First-principles data

r2SCAN with HSE06 band edges predicts that substitutional magnesium on the copper site (MgCu) in Cu₃SbS₄ (space group #31) (site 4b at 0.25 0.33 0.5, in the growth that favours it most) (remark: further charges may be stable) has an energy of formation for net charge +1 with the electron chemical potential at the VBM of 0.38 eV.

r2SCAN with HSE06 band edges gives a missing nitrogen atom (VN) in Hf₃O₃N₂ (space group #8) (site 2a at 0.82 0 0.06, in the growth that favours it most) (remark: further charges may be stable) an energy of formation for net charge +3 with the electron chemical potential at the VBM of -4.37 eV, an energy of formation for net charge +2 with the electron chemical potential at the VBM of -2.74 eV, an energy of formation for net charge +1 with the electron chemical potential at the VBM of -0.35 eV, an energy of formation for net charge 0 with the electron chemical potential at the VBM of 3.46 eV and an energy of formation for net charge -1 with the electron chemical potential at the VBM of 7.62 eV.

r2SCAN with HSE06 band edges gives substitutional boron on the carbon site (BC) in LiCa₂C₃H (space group #127) (site 2d at 0 0.5 0, in the growth that favours it most) (remark: further charges may be stable) an energy of formation for net charge 0 with the electron chemical potential at the VBM of 1.24 eV and an energy of formation for net charge -1 with the electron chemical potential at the VBM of 1.33 eV.

r2SCAN+rVV10 with HSE06 band edges gives In vacancy in AgHg2InSe4 (space group Cm) (in the growth that favours it most) an energy of formation for net charge +1 with the electron chemical potential at the VBM of 1.05 eV, an energy of formation for net charge 0 with the electron chemical potential at the VBM of 1.27 eV and an energy of formation for net charge -1 with the electron chemical potential at the VBM of 1.74 eV.

r2SCAN with HSE06 band edges predicts that substitutional cerium on the terbium site (CeTb) in Tb₃WO₆(BO₃) (space group #173) (in the growth that favours it most) (remark: further charges may be stable) has an energy of formation for net charge +1 with the electron chemical potential at the VBM of -2.96 eV and an energy of formation for net charge 0 with the electron chemical potential at the VBM of 0.05 eV.

r2SCAN+rVV10 with HSE06 band edges predicts that an antimony-on-indium antisite defect (SbIn) in InSb₂S₄Cl (space group #12) (in the growth that favours it most) (remark: further charges may be stable) has an energy of formation for net charge +2 with the electron chemical potential at the VBM of -1.14 eV, an energy of formation for net charge +1 with the electron chemical potential at the VBM of -0.54 eV and an energy of formation for net charge 0 with the electron chemical potential at the VBM of 0.03 eV.

r2SCAN+rVV10 with HSE06 band edges predicts that a barium-on-tin antisite defect (BaSn) in BaSnS₃ (space group #62) (in the growth that favours it most) (remark: further charges may be stable) has an energy of formation for net charge -1 with the electron chemical potential at the VBM of 3.86 eV and an energy of formation for net charge -2 with the electron chemical potential at the VBM of 4.86 eV.

r2SCAN+rVV10 with HSE06 band edges gives substitutional lithium on the cadmium site (LiCd) in ordered Mg₀.₂₅Cd₀.₇₅Te (space group #215) (in the growth that favours it most) (remark: further charges may be stable) an energy of formation for net charge +1 with the electron chemical potential at the VBM of 1.38 eV, an energy of formation for net charge 0 with the electron chemical potential at the VBM of 1.09 eV and an energy of formation for net charge -1 with the electron chemical potential at the VBM of 1.24 eV.

r2SCAN with HSE06 band edges predicts that substitutional nitrogen on the oxygen site (NO) in La₄Al₂O₉ (space group #14) (site 4e at 0.06 0.74 0.88, in the growth that favours it most) has an energy of formation for net charge +3 with the electron chemical potential at the VBM of -2.29 eV, an energy of formation for net charge +2 with the electron chemical potential at the VBM of -1.13 eV, an energy of formation for net charge 0 with the electron chemical potential at the VBM of 2.06 eV and an energy of formation for net charge -1 with the electron chemical potential at the VBM of 4.29 eV.

r2SCAN+rVV10 with HSE06 band edges gives a missing selenium atom (VSe) in ordered Mg₀.₅Zn₀.₅Se (space group #160) (site 3a at 0 0 0.13, in the growth that favours it most) (remark: further charges may be stable) an energy of formation for net charge +2 with the electron chemical potential at the VBM of -0.83 eV, an energy of formation for net charge +1 with the electron chemical potential at the VBM of 1.17 eV, an energy of formation for net charge 0 with the electron chemical potential at the VBM of 2.61 eV, an energy of formation for net charge -1 with the electron chemical potential at the VBM of 5.27 eV and an energy of formation for net charge -2 with the electron chemical potential at the VBM of 7.90 eV.

r2SCAN with HSE06 band edges predicts that substitutional nitrogen on the oxygen site (NO) in M-type terbium tantalate (site 8f at 0.24 0.47 0.21, in the growth that favours it most) has an energy of formation for net charge +3 with the electron chemical potential at the VBM of -2.05 eV, an energy of formation for net charge +2 with the electron chemical potential at the VBM of -1.12 eV, an energy of formation for net charge 0 with the electron chemical potential at the VBM of 2.35 eV and an energy of formation for net charge -1 with the electron chemical potential at the VBM of 4.24 eV.

r2SCAN with HSE06 band edges predicts that substitutional carbon on the tungsten site (CW) in tungsten(VI) oxide (space group #14) (in the growth that favours it most) has an energy of formation for net charge +2 with the electron chemical potential at the VBM of 0.44 eV, an energy of formation for net charge +1 with the electron chemical potential at the VBM of 3.09 eV, an energy of formation for net charge 0 with the electron chemical potential at the VBM of 4.89 eV, an energy of formation for net charge -1 with the electron chemical potential at the VBM of 6.12 eV and an energy of formation for net charge -2 with the electron chemical potential at the VBM of 7.39 eV.